r²SCAN gives Sc4PdGa3 (space group Pmm2) a unit cell volume of 154.5 Å³ and a number of formula units Z of 1.

r2SCAN+rVV10 gives In2Te3Se2 (space group C2/m) a unit cell volume of 446.3 Å³ and a number of atoms in the cell of 14.

Stillinger-Weber (force field) predicts that Hg3STe2 (space group Cmc2_1) has a unit cell volume (24 atoms) of 732.2 Å³.

GGA-PBEsol predicts that Zn2SnS2Se (space group P3m1) has a unit cell volume of 140.3 Å³ and a number of atoms in the cell of 6.